1. In$_{2}$S in No. 166: SOGGA conventional cell volume (hexagonal axes) 424.8 Å³, number of formula units Z 6
2. Ta6As5P in P-62m: SCAN unit cell volume 201.2 Å³, number of atoms in the cell 12
3. InCa$_{2}$Te$_{2}$I$_{3}$ in No. 156: r²SCAN+rVV10 unit cell volume (Z = 1) 307.8 Å³, volume per atom 38.48 Å³
4. Zr2InN in P63/mmc: r²SCAN+rVV10 volume of the unit cell 138.6 Å³, number of formula units Z 2
5. Al$_{3}$InN$_{4}$ in No. 156: hybrid DFT (HSE06) conventional cell volume 92.61 Å³, number of atoms in the cell 8, volume per atom 11.58 Å³
6. Ga$_{2}$Cu$_{2}$La in No. 139: DFT (PBEsol) unit cell volume 178.9 Å³, number of atoms in the cell 10
7. MgCoNi in Amm2: DFT (PBE) volume of the conventional unit cell (Z = 8) 315.8 Å³, volume per atom 13.16 Å³
8. AgTlF$_{2}$ in No. 123: DFT (r2SCAN) unit cell volume (Z = 1) 72.44 Å³, volume per atom 18.11 Å³